DFT results

## La3MnNi8 (R3m)
r2SCAN results
nearest-neighbour Ni–Ni distance: 2.45 angstrom
minimum Mn–Ni interatomic distance: 2.81 angstrom
minimum La–Ni interatomic distance: 2.82 angstrom